DFT results

crystal; space group; case; method; result
EuDyCuS₃; Pnma; (100) facet, outermost layer S, subsurface Dy and S; r2SCAN meta-GGA; surface relaxation Δz of the outer S atoms (relative to the slab center, outward positive) -0.33 Å
CuC₂N₃; Cmcm; (010) facet, outermost layer N, subsurface 2 C; r2SCAN+rVV10; surface relaxation Δz of the outer N atoms (relative to the slab center, outward positive) 0.02 Å
W₃Mo; P4/mmm; (001) facet, outermost layer a half layer of WMo, subsurface 2 W; r2SCAN meta-GGA; "surface relaxation Δz of the outer W atoms (relative to the slab center, outward positive) -0.21 Å; surface relaxation Δz of the outer Mo atoms (relative to the slab center, outward positive) -0.19 Å"
SrIrO₄; Pbcm; (010) facet, outermost layer a half layer of O, subsurface Sr; r2SCAN meta-GGA; surface relaxation Δz of the outer O atoms (relative to the slab center, outward positive) -0.17 Å
Sr₃Nb₂O₇; I4/mmm; (001) facet, outermost layer O, subsurface Sr; r2SCAN meta-GGA; surface relaxation Δz of the outer O atoms (relative to the slab center, outward positive) -0.04 Å
K2PO3F; Pnma; (001) surface, ending in O (out of OF) over F (out of OF), K, P, 2 O, K, K, 2 O, P, K, OF, OF and K; r2SCAN meta-GGA; surface relaxation Δz of the outer O atoms (relative to the slab center, outward positive) -1.14 Å
Sc₂Se₃; C2/m; (010) facet, outermost layer ScSe₂, subsurface Sc₂Se₂; r2SCAN meta-GGA; "surface relaxation Δz of the outer Se atoms (relative to the slab center, outward positive) 0.07 Å; surface relaxation Δz of the outer Sc atoms (relative to the slab center, outward positive) -0.33 Å"
Bi2O3; P-421c; (100) surface, ending in O over Bi and O; r2SCAN meta-GGA; surface relaxation Δz of the outer O atoms (relative to the slab center, outward positive) -0.08 Å
EuAuIn₂; Cmcm; (021) facet, outermost layer Eu, subsurface In; r2SCAN meta-GGA; surface relaxation Δz of the outer Eu atoms (relative to the slab center, outward positive) -0.09 Å
YFe2O4; R-3m; (10-110) surface, ending in O over Fe (out of FeO), O, O (out of FeO), Y, FeO and O; r2SCAN meta-GGA; surface relaxation Δz of the outer O atoms (relative to the slab center, outward positive) -0.38 Å
cubic antiperovskite Ca₃SnO; -; (210) facet, outermost layer a half layer of CaSn, subsurface Ca₂O; r2SCAN meta-GGA; "surface relaxation Δz of the outer Ca atoms (relative to the slab center, outward positive) -0.29 Å; surface relaxation Δz of the outer Sn atoms (relative to the slab center, outward positive) -0.19 Å"
CoAsS; Pmn2₁; (010) facet, outermost layer S, subsurface Co; r2SCAN meta-GGA; surface relaxation Δz of the outer S atoms (relative to the slab center, outward positive) -0.14 Å